Calculations on AlSiTe3 (#162) with r²SCAN+rVV10 yield an isochoric heat capacity CV at T = 50 K of 46.5 J/(mol K), an isochoric heat capacity CV at T = 100 K of 80.0 J/(mol K), an isochoric heat capacity CV at T = 200 K of 106.5 J/(mol K), an isochoric heat capacity CV at T = 298 K of 115.5 J/(mol K), an isochoric heat capacity CV at T = 600 K of 122.0 J/(mol K) and an isochoric heat capacity CV at T = 1000 K of 124.0 J/(mol K).
With r2SCAN, we obtain for AuIn2 with 3/14 substitution of In atoms by Sb a volume change on formation from the elements of 0.682 %, an enthalpy of formation of -0.225 eV/atom and an energy above the convex hull of competing phases of 0.035 eV/atom.
With r2SCAN, we obtain for PdAg intermetallic (#12) an energy above the convex hull of 8 meV atom⁻¹, a cohesive energy of the solid of 3.55 eV/atom, a density of states at the Fermi level of 0.35 per eV per atom, a γ_band of 1.66 mJ/(mol K²) and a density of 11.12 g/cc.
Calculations on yttrium copper phosphide (YCu4P3) (#123) with r2SCAN yield an energy above the convex hull of 64 meV atom⁻¹, a cohesive energy of the solid of 4.24 eV/atom, a density of states at the Fermi level of 0.14 per eV per atom, a γ_band of 2.72 mJ/(mol K²) and a density of 6.22 g/cc.